tetragonal Pd₆NiBi (P4/mmm), ε_[001] = +2%, uniaxial
functional: DFT-PBEsol
σ (uniaxial, tension positive): 1.181 GPa